First-principles data

Calculations on Li2HgGeTe2S2 (space group C2) with PET-OMAD-S+D3(BJ) (machine-learned potential) yield a conventional cell volume (Z = 2) of 386.3 Å³.

With MACE-MPA-0 (machine-learned potential), we obtain for SnCoCu2S4 (space group Fmm2) a conventional cell volume of 623.9 Å³, a number of atoms in the cell of 32 and a volume per atom of 19.50 Å³.